Calculated properties

K$_2$PdC$_2$ (P-3m1, #164), electrons by HSE06 + spin-orbit coupling → Seebeck coefficient (1e+18 cm⁻³ doping, 300 K) -493 uV/K, Seebeck coefficient (1e+19 cm⁻³ doping, 300 K) -297 uV/K, Seebeck coefficient (1e+20 cm⁻³ doping, 300 K) -124 uV/K, Seebeck coefficient (1e+21 cm⁻³ doping, 300 K) -33 uV/K
Y$_3$Bi$_2$Te (Immm, #71) by phonons alone in r2SCAN, at 300 K → electron λ$_{mfp}$(300 K) 10.9 nm
α-Al2O3 (R-3c), C on Al's site next to N on O's site by PBE0 → association energy (C$_\text{Al}^{•}$ + N$_\text{O}$′ ⇌ (C$_\text{Al}$-N$_\text{O}$)$^{×}$, isolated defects minus complex) 2.96 eV, association energy (C$_\text{Al}$′ + N$_\text{O}$′ ⇌ (C$_\text{Al}$-N$_\text{O}$)′′, isolated defects minus complex) 1.94 eV
InAsO$_4$ (C222$_1$, #20) by PBEsol (remark: doubtful: it relaxed to a cell whose proportions differ from the given one's by over 8%) → static k value 7.4
Ag$_2$Cu$_5$ (R-3m, #166) by r²SCAN → E$_{form}$ 0.11 eV atom⁻¹
Li$_4$SeO$_5$ (C2/c, #15), Na$_\text{Li}$, Wyckoff site 8f, x = 0.11, y = 0.17, z = 0.44, optimal growth conditions for forming this defect by r2SCAN with HSE06 band edges → formation energy E$_f$ of the defect with charge 0 for a Fermi level at the top of the valence band 0.53 eV, formation energy E$_f$ of the defect with charge -2 for a Fermi level at the top of the valence band 10.88 eV
La$_2$YCuS$_5$ (Pnma, #62) by r²SCAN → 11 component of the elastic stiffness tensor in Voigt notation 122 GPa, 12 component of the elastic stiffness tensor in Voigt notation 52.1 GPa, 13 component of the elastic stiffness tensor in Voigt notation 54.6 GPa, 22 component of the elastic stiffness tensor in Voigt notation 163 GPa, 23 component of the elastic stiffness tensor in Voigt notation 57.3 GPa, 33 component of the elastic stiffness tensor in Voigt notation 125 GPa
PdPtAuSn (I-4m2, #119) by r²SCAN → unscreened Drude plasma frequency ħω_p 6.52 eV, smallest principal Drude plasma energy ħω_p 5.82 eV, lowest plasmon energy 20.26 eV, Q$_{LSP}$ (−ε′/ε″) at 633 nm 0.06, fraction of incident sunlight absorbed by an opaque specimen 38 %, visible light transmission (VLT) through a 10 nm film 31 %